Computed values

We ran r2SCAN meta-GGA on tetragonal BaNa₂Y (P4/mmm, tetragonal) and found that its resistivity times mean free path, ρλ (along c) is 31.14 10⁻¹⁶ Ω m².
We ran r2SCAN+rVV10 on PtCuAl2 (P-6m2) and found that its resistivity times mean free path, ρλ (along c) is 9.990 10⁻¹⁶ Ω m².